Calculated properties

TaZrCN (space group Pmm2, no. 25) by HSE06 => volume of the conventional unit cell 91.43 Å³, number of formula units Z 2, volume per atom 11.43 Å³